{"formula": "YCuS2", "sg": "#122", "xc": "PBE", "unit cell volume [Å³]": 375.5, "number of formula units Z": 4, "volume per atom [Å³]": 23.47}
{"formula": "CeB6 (cerium hexaboride)", "sg": "#221", "xc": "HSE06", "unit cell volume [Å³]": 70.21, "number of atoms in the cell": 7, "volume per atom [Å³]": 10.03}
{"formula": "B1 magnesium monosulfide", "xc": "PBEsol", "unit cell volume (8 atoms) [Å³]": 138.8, "volume per atom [Å³]": 17.35}
{"formula": "orthorhombic lanthanum yttriate", "sg": "#62", "xc": "PBE", "unit cell volume [Å³]": 309.3, "number of atoms in the cell": 20}
{"formula": "AsF5 (arsenic(V) fluoride)", "sg": "#194", "xc": "rev-vdW-DF2", "unit cell volume (12 atoms) [Å³]": 174.7}
{"formula": "CuCdO2", "sg": "#160", "xc": "MACE-MPA-0 (machine-learned potential)", "unit cell volume (hexagonal axes) [Å³]": 170.8, "number of formula units Z": 3}
{"formula": "ordered CaTe0.25S0.75", "sg": "#221", "xc": "r2SCAN", "unit cell volume [Å³]": 205.2, "number of atoms in the cell": 8}
{"formula": "NbTi2As", "sg": "#131", "xc": "r2SCAN", "unit cell volume [Å³]": 129.2, "number of formula units Z": 2}
{"formula": "Cd2Cu2Ba2Te5", "sg": "#2", "xc": "SevenNet-l3i5 (machine-learned potential)", "unit cell volume (11 atoms) [Å³]": 356.7}
{"formula": "Au3AsS4", "sg": "#31", "xc": "HSE06", "unit cell volume [Å³]": 427.7, "number of atoms in the cell": 16, "volume per atom [Å³]": 26.73}
{"formula": "ZnBe12Ba", "sg": "#226", "xc": "r2SCAN", "unit cell volume [Å³]": 1258, "number of formula units Z": 8}
{"formula": "ordered Sc0.5In0.5N", "sg": "#59", "xc": "LDA", "unit cell volume (8 atoms) [Å³]": 92.81}